DFT results

tetragonal SnGa2Mg3 (space group P4/mmm) by r²SCAN => position of the reflectivity dip 490 nm, minimum reflectance of the dip 67 %
LaRuGeF (space group P4/nmm) by r²SCAN => position of the reflectivity dip 460 nm, minimum reflectance of the dip 32 %